Compound & Space group & Functional & Remark & Result & experimental value \\
\hline
Na$_5$Bi$_6$Te$_{12}$ & P2/m & r²SCAN+rVV10 & - & mass density 6.38 g/cm3; energy above the lowest-energy combination of other phases 21 meV per atom; atomization energy per atom 2.78 eV per atom & - \\
Ta$_{10}$VMo & I4/mmm & DFT-r2SCAN & - & mass density 15.51 g/cm3; average nearest-neighbor distance 2.808 angstrom; unit-cell parameter a 4.610 angstrom; cell length c 19.71 angstrom; average distance from V to its 8 nearest neighbors 2.772 angstrom; average distance from Mo to its 8 nearest neighbors 2.772 angstrom & - \\
HfSi$_2$ & Fddd & DFT-r2SCAN & - & mass density 8.12 g/cm3; energy above the lowest-energy combination of other phases 88 meV per atom; atomization energy per atom 5.72 eV per atom; electronic density of states at the Fermi level N(E$_F$) 0.29 per eV per atom & HfSi2 (Cmcm): density 8.02 g/cm³ \\
PbMgSe$_2$ & R3m & r²SCAN+rVV10 & - & mass density 5.631 g/cm3; average nearest-neighbor distance 2.651 angstrom; unit-cell parameter a 4.155 angstrom; cell length c 23.04 angstrom; mean bond length between the Mg site and its 3 nearest neighbours 2.576 angstrom & - \\
LaSbO & C2/m & DFT-r2SCAN & - & mass density 6.43 g/cm3; energy above the lowest-energy combination of other phases 7 meV per atom; atomization energy per atom 5.57 eV per atom; electronic density of states at the Fermi level N(E$_F$) 0.02 per eV per atom & - \\
Ti4TaAg3 & P4/mmm & DFT-r2SCAN & - & mass density 8.436 g/cm3; average nearest-neighbor distance 2.858 angstrom; unit-cell parameter a 2.858 angstrom; cell length c 16.77 angstrom; mean bond length between the Ag site and its 12 nearest neighbours 2.893 angstrom & - \\
LaBi$_3$O$_6$ & P6/m & r²SCAN+rVV10 & - & mass density 7.86 g/cm3; energy above the lowest-energy combination of other phases 55 meV per atom; atomization energy per atom 4.82 eV per atom & - \\
Cu–Mo metallic glass (52 at.% Cu and 48 at.% Mo) & - & DFT-r2SCAN & a learned potential made the glass & ρ 9.481 g/cm3; mean number of nearest neighbours 12.487; average bond length 2.707 angstrom; ΔE$_f$ 0.296 eV per atom & - \\
MgRu$_5$ & Cmcm & DFT-r2SCAN & - & mass density 10.09 g/cm3; energy above the lowest-energy combination of other phases 86 meV per atom; atomization energy per atom 5.48 eV per atom; electronic density of states at the Fermi level N(E$_F$) 0.72 per eV per atom & - \\
Mg$_2$(CO$_3$)F$_2$ & C2/c & r²SCAN+U & - & mass density 3.09 g/cm3 & - \\
η-Mo$_3$Co$_3$N & - & r²SCANh & - & mass density 9.46 g/cm3; energy above the lowest-energy combination of other phases 59 meV per atom & - \\
Ga$_2$C & P2$_1$/m & DFT-r2SCAN & - & mass density 4.87 g/cm3; energy above the lowest-energy combination of other phases 80 meV per atom; atomization energy per atom 4.35 eV per atom; electronic density of states at the Fermi level N(E$_F$) 0.18 per eV per atom & - \\
Al$_2$S$_2$Te & C2/m & r²SCAN+D3(BJ) & - & mass density 3.438 g/cm3; average nearest-neighbor distance 2.341 angstrom; unit-cell parameter a 21.36 angstrom; b lattice parameter 3.664 angstrom; cell length c 6.087 angstrom; β angle of the conventional unit cell 94.65 degrees & - \\
PbSc$_2$S$_4$ & Pnma & DFT-r2SCAN & - & mass density 4.65 g/cm3; energy above the lowest-energy combination of other phases -5 meV per atom; atomization energy per atom 4.99 eV per atom & PbSc2S4 (orthorhombic): density 4.711 g/cm³ (X-ray density) \\
amorphous Sn66Zn29Si5 oxide & - & r²SCAN+rVV10 & a learned potential made the glass & ρ 6.138 g/cm3; tensile modulus 111.262 GPa; cation coordination number (mean) 5.323; average bond length 2.037 angstrom; ΔE$_f$ -1.775 eV per atom & - \\
2H-SrNiO$_3$ & - & DFT-r2SCAN & - & mass density 5.44 g/cm3; energy above the lowest-energy combination of other phases 17 meV per atom; atomization energy per atom 4.93 eV per atom & - \\
a-Si-Al-O-N (cation ratio Si:Al = 69:31, N/(N+O) = 0.5) & - & r²SCAN+rVV10 & a learned potential made the glass & ρ 2.96 g/cm3 & - \\
rutile (TiO$_2$) & - & DFT-r2SCAN & - & mass density 4.25 g/cm3; energy above the lowest-energy combination of other phases 14 meV per atom; atomization energy per atom 6.77 eV per atom & density 4.26 g/cm³ (rutile, specific gravity), cohesive energy 458 kcal/mol (rutile) \\
BaMoCl$_6$ & R$\bar{3}$ & DFT-PBEsol & - & mass density 3.352 g/cm3; average nearest-neighbor distance 2.455 angstrom; unit-cell parameter a 6.518 angstrom; cell length c 18.02 angstrom; average first-shell bond length around the Cl site 2.365 angstrom & - \\
Tb$_3$HfS$_6$ & P2$_1$/m & r²SCAN+rVV10 & - & mass density 6.94 g/cm3; energy above the lowest-energy combination of other phases 24 meV per atom; electronic density of states at the Fermi level N(E$_F$) 0.24 per eV per atom & - \\
Y$_2$Pt$_3$PdSn$_2$ & P3m1 & DFT-r2SCAN & - & mass density 11.40 g/cm3; average nearest-neighbor distance 2.796 angstrom; unit-cell parameter a 4.533 angstrom; cell length c 9.060 angstrom; mean bond length between the Sn site and its 6 nearest neighbours 2.736 angstrom & - \\
GeV2O6 & P42/mnm & r²SCAN+U & - & mass density 5.18 g/cm3; energy above the lowest-energy combination of other phases -1 meV per atom & - \\
a-Hf-Ba-O-N (cation ratio Hf:Ba = 73:27, N/(N+O) = 0.49) & - & r²SCAN+rVV10 & a learned potential made the glass & ρ 8.20 g/cm3 & - \\
Ca2PbSnSi2O10 & P-1 & DFT-r2SCAN & - & mass density 5.11 g/cm3; energy above the lowest-energy combination of other phases 9 meV per atom; atomization energy per atom 5.54 eV per atom & - \\
CrP$_2$ & P6$_3$/mmc & DFT-r2SCAN & - & mass density 4.373 g/cm3; average nearest-neighbor distance 2.205 angstrom; unit-cell parameter a 3.212 angstrom; cell length c 9.683 angstrom; average first-shell bond length around the P site 2.165 angstrom & - \\
La$_4$S$_2$Cl$_3$ & P$\bar{3}$m1 & r²SCAN+rVV10 & - & mass density 5.03 g/cm3; atomization energy per atom 5.38 eV per atom; electronic density of states at the Fermi level N(E$_F$) 0.464 per eV per atom & - \\
amorphous Si14Ga6Se80 & - & a learned potential & - & ρ 3.775 g/cm3; number density of atoms 31.884 atoms/nm³; mean number of nearest neighbours per atom 2.420 & - \\
MgW2CoP4 & P-6m2 & r²SCAN+rVV10 & - & mass density 8.16 g/cm3; energy above the lowest-energy combination of other phases 124 meV per atom; atomization energy per atom 5.15 eV per atom; electronic density of states at the Fermi level N(E$_F$) 0.31 per eV per atom & - \\
La$_{12}$ZnAl$_3$ & P4/mmm & DFT-r2SCAN & - & mass density 6.10 g/cm3 & - \\
B$_4$C & Cm & DFT-r2SCAN & - & mass density 2.54 g/cm3; energy above the lowest-energy combination of other phases -41 meV per atom; atomization energy per atom 6.58 eV per atom & B4C (R-3m): density 2.52 g/cm³ (pore-free); B4C (rhombohedral, R-3m): cohesive energy 6.36 eV per atom (atomization energy from thermochemical data at 298 K) \\
In$_4$AsSe$_3$ & I4/mmm & r²SCAN+rVV10 & - & mass density 6.66 g/cm3; energy above the lowest-energy combination of other phases 80 meV per atom; atomization energy per atom 3.22 eV per atom; electronic density of states at the Fermi level N(E$_F$) 0.33 per eV per atom & - \\
rhombohedral Ni$_3$C & - & DFT-r2SCAN & - & mass density 8.15 g/cm3; energy above the lowest-energy combination of other phases 76 meV per atom; atomization energy per atom 5.32 eV per atom; electronic density of states at the Fermi level N(E$_F$) 0.67 per eV per atom & Ni3C (trigonal, R-3c): density 7.957 g/cm³ \\